Within r2SCAN meta-GGA, the La-Zn-Al compound LaZnAl2 (space group Pnma, no. 62) is found to have a wavelength at the reflectance minimum of 660 nm and a reflectance at the local minimum of the reflection spectrum of 51 %.
Within r2SCAN meta-GGA, Ca2Cu3AgAs4 (calcium copper silver arsenide) (space group P-4m2, no. 115) is found to have a wavelength at the reflectance minimum of 620 nm and a reflectance at the local minimum of the reflection spectrum of 33 %.
Within r2SCAN meta-GGA, La2RhAg (space group R3m) is found to have a wavelength at the reflectance minimum of 440 nm and a reflectance at the local minimum of the reflection spectrum of 44 %.
the Sc-Hf-Co-Rh compound ScHfCoRh (space group F-43m, no. 216) was studied in r2SCAN meta-GGA, where its wavelength at the reflectance minimum equals 420 nm and its reflectance at the local minimum of the reflection spectrum equals 40 %.
Within r2SCAN meta-GGA, the Ta-Fe-Pt compound TaFe2Pt (space group I-4m2, no. 119) is found to have a wavelength at the reflectance minimum of 540 nm and a reflectance at the local minimum of the reflection spectrum of 51 %.
Within r2SCAN+rVV10, Ta2PtTe6 (tantalum platinum telluride) (space group C2/m, no. 12) is found to have a wavelength at the reflectance minimum of 400 nm and a reflectance at the local minimum of the reflection spectrum of 38 %.
Within r2SCAN meta-GGA, the Y-Rh-Sn compound YRh2Sn (space group P4/mmm, no. 123) is found to have a wavelength at the reflectance minimum of 400 nm and a reflectance at the local minimum of the reflection spectrum of 34 %.
the Mg-Sn-Bi compound Mg6Sn5Bi (space group Immm, no. 71) was studied in r2SCAN meta-GGA, where its wavelength at the reflectance minimum equals 570 nm and its reflectance at the local minimum of the reflection spectrum equals 66 %.
Mg4Pt2AlGe (magnesium platinum aluminum germanide) (space group P-6m2, no. 187) was studied in r2SCAN meta-GGA, where its wavelength at the reflectance minimum equals 720 nm and its reflectance at the local minimum of the reflection spectrum equals 51 %.
Within r2SCAN+rVV10, the Sr-Pd-Bi compound Sr3Pd2Bi3 (space group Cmcm, no. 63) is found to have a wavelength at the reflectance minimum of 520 nm and a reflectance at the local minimum of the reflection spectrum of 35 %.
Within r2SCAN meta-GGA, Ca2Cu3GaGe4 (calcium copper gallium germanide) (space group P-4m2, no. 115) is found to have a wavelength at the reflectance minimum of 560 nm and a reflectance at the local minimum of the reflection spectrum of 46 %.
Sc5NiRu4 (space group P4/mmm) was studied in r2SCAN meta-GGA, where its wavelength at the reflectance minimum equals 610 nm and its reflectance at the local minimum of the reflection spectrum equals 37 %.
Within r2SCAN meta-GGA, GeP2Ru3Sc3 (space group P-62m, no. 189) is found to have a wavelength at the reflectance minimum of 550 nm and a reflectance at the local minimum of the reflection spectrum of 43 %.
Within r2SCAN+rVV10, Sr3AuN (strontium gold nitride) (space group Pm-3m, no. 221) is found to have a wavelength at the reflectance minimum of 540 nm and a reflectance at the local minimum of the reflection spectrum of 18 %.
Within r2SCAN+rVV10, AuIn2Te (space group Pmn21) is found to have a wavelength at the reflectance minimum of 610 nm and a reflectance at the local minimum of the reflection spectrum of 57 %.
Ba2Cu4SnSb3 (barium copper tin antimonide) (space group P-4m2, no. 115) was studied in r2SCAN meta-GGA, where its wavelength at the reflectance minimum equals 650 nm and its reflectance at the local minimum of the reflection spectrum equals 36 %.
Within r2SCAN meta-GGA, Mo2AlC (molybdenum aluminum carbide) (space group R3m, no. 160) is found to have a wavelength at the reflectance minimum of 400 nm and a reflectance at the local minimum of the reflection spectrum of 40 %.
Within r2SCAN meta-GGA, Mg5AgIn2Ga2 (space group P4/mbm) is found to have a wavelength at the reflectance minimum of 430 nm and a reflectance at the local minimum of the reflection spectrum of 74 %.
Within r2SCAN meta-GGA, the Sc-Pd-Cu compound ScPd3Cu2 (space group Cmmm, no. 65) is found to have a wavelength at the reflectance minimum of 410 nm and a reflectance at the local minimum of the reflection spectrum of 47 %.
CaPdP (calcium palladium phosphide) (space group Pmc21, no. 26) was studied in r2SCAN meta-GGA, where its wavelength at the reflectance minimum equals 600 nm and its reflectance at the local minimum of the reflection spectrum equals 45 %.
Within r2SCAN meta-GGA, the W-Ni-Pd compound WNiPd (space group Cmcm, no. 63) is found to have a wavelength at the reflectance minimum of 740 nm and a reflectance at the local minimum of the reflection spectrum of 57 %.
Within r2SCAN+rVV10, Fr2TlCuBr6 (francium thallium copper bromide) (space group Fm-3m, no. 225) is found to have a wavelength at the reflectance minimum of 570 nm and a reflectance at the local minimum of the reflection spectrum of 3 %.
the V-Mo compound V5Mo3 (space group P4/mmm, no. 123) was studied in r2SCAN meta-GGA, where its wavelength at the reflectance minimum equals 420 nm and its reflectance at the local minimum of the reflection spectrum equals 53 %.
Within r2SCAN meta-GGA, LaRhPdAs2 (lanthanum rhodium palladium arsenide) (space group P4/nmm, no. 129) is found to have a wavelength at the reflectance minimum of 550 nm and a reflectance at the local minimum of the reflection spectrum of 35 %.